Computed values

KBiCl4 (P-1) by r²SCAN+rVV10 → enthalpy of formation -1.6 eV per atom
beta-FeTiH (Pmma, orthorhombic) by DFT-r2SCAN → 400–700 nm absorption cross section per volume of a sphere in water in the small-particle limit 11 μm²/μm³, 700–1350 nm absorption cross section per volume of a sphere in water in the small-particle limit 6.3 μm²/μm³
scandium sesquisulfide (Sc₂S₃) (Fddd, orthorhombic), Sc self-interstitial by r²SCAN with HSE06 band edges (remark: further charges may be stable) → triple donor level (+3/+2) above Ev 1.85 eV, triple donor level (+3/+2) below Ec 0.15 eV
AlY₄Si₄ (C2/m, monoclinic) by DFT-r2SCAN → enthalpy of formation -0.8 eV per atom
MgTeO₄ (P2/c, monoclinic) by DFT-r2SCAN → gravimetric heat capacity at constant volume (298 K) 0.491 J/(g K)
InPdRhLa (P3̄m1, trigonal) by DFT-r2SCAN → bulk modulus B 81 GPa
Ta₆Bi₆SrBa₂O₂₇ (Immm, orthorhombic) by r²SCAN shifted to the HSE06 gap + SOC → long-wavelength limit of the optical refractive index n∞ 2.28, electronic dielectric constant 5.22, real part of the complex refractive index at 589 nm 2.37, Δn(λ → ∞) 0.069, optical anisotropy Δn (589 nm) 0.077, Abbe number 21
NiTi₂ (I4/mmm, tetragonal), (110) facet, 12.6 Å thick layer by DFT-r2SCAN → mean density of states in a window of roughly ±0.2 eV centred on EF 0.905 states/eV per atom
ZnRh₅Mg₂P₂ (P4/mbm, tetragonal) by DFT-r2SCAN → hyperbolic spectral bandwidth Δ(ħω) 0.00 eV, mean imaginary part of the interband dielectric function from 800 to 2500 nm 36
R-3m CuRhO2(10-14) on I4/mmm Ca4As2O(001) by r²SCAN+rVV10 with HSE06 band edges → valence-band offset (film minus the substrate) -0.56 eV
IGZO (ZnInGaO₄) (R3m, rhombohedral), Er dopant on an In site by DD-RSH-CAM (remark: 4f levels left out) → donor level (+1/0) above Ev 1.06 eV, donor level (+1/0) below Ec 3.41 eV
VZr₅Sb₂ (I4/mcm, tetragonal) by r²SCAN + SOC → V orbital magnetic moment (spin quantization axis along c) -0.030 μB, V orbital moment for magnetization along the a axis -0.022 μB
Ga₂AgRbCl₈ (P3̄, trigonal) by r²SCAN+rVV10 → occupation n_4p per Rb atom 6.0, occupied Rb 4p band center relative to the valence band maximum -9.55 eV, occupation n_4d per Ag atom 9.9, occupied Ag 4d band center relative to the valence band maximum -1.40 eV, occupation n_4s per Ga atom 0.9, occupied Ga 4s band center relative to the valence band maximum -8.59 eV
Sn₃Co₂ (R3̄c, rhombohedral) by r²SCAN + SOC → Co orbital magnetic moment (spin quantization axis along c) 0.047 μB, Co orbital moment for magnetization along the a axis 0.055 μB
Be₂GeSiN₄ (I4̄, tetragonal), mobile holes (h⁺) by r²SCAN + SOC → largest ratio of power factor to scattering time at 300 K 28 ×10¹⁰ W/(m K² s), largest ratio of power factor to scattering time at 600 K 76 ×10¹⁰ W/(m K² s), largest ratio of power factor to scattering time at 900 K 120 ×10¹⁰ W/(m K² s)
Th₂C₂Sb (C2/c, monoclinic), (311̄) facet by DFT-r2SCAN → electron work function 3.1 eV
Rh₃IrMo₁₂ (Fm3̄, cubic) by SevenNet-0 (machine-learned potential) → enthalpy of formation -0.2 eV per atom
Gd₂TiRuO₇ (Fd3̄m, cubic), disordered solid solution by DFT-r2SCAN → enthalpy of formation -3.0 eV per atom
SnAgCd₂ (F4̄3m, cubic) by DFT (LDA) → lowest zone-center optical phonon frequency (negative if imaginary) 58.39 cm⁻¹
SnInTe (R3̄m, rhombohedral) by r²SCAN + SOC (remark: The undoped crystal's own electrons and holes change the coefficient by 10 μV/K or more up to 10¹⁸ per cm³ at 300 K, up to 10¹⁹ at 600 K and up to 10¹⁹ at 900 K, and the second set's often at heavier doping and lower temperature too. Those values, of which some even have their sign reversed, hang on the gap, and on giving electrons and holes the same relaxation time. r2SCAN usually makes a gap too narrow. HSE06 gives these bands a gap of 0.20 eV) → ni at 300 K 2.9e+17 per cm³, ni at 600 K 2e+18 per cm³, ni at 900 K 7.4e+18 per cm³
Fe₂ZnSe₄ (C2/m, monoclinic) by DFT-PBEsol → V/N 17 Å³/atom
RhV₂Ta (P4₂/mmc, tetragonal) by DFT-r2SCAN → reflectance at 450 nm 62 %, reflectance at 550 nm 69 %, reflectance at 633 nm 69 %, reflectance at 650 nm 69 %
Rb2Cr2O7 (C2/c) by DFT-r2SCAN (remark: without LO-TO splitting) → highest phonon wavenumber at q = 0 (without LO–TO splitting) 1009 cm⁻¹
InCdLi₃ (R3m, rhombohedral) by DFT-PBEsol → V/N 18 Å³/atom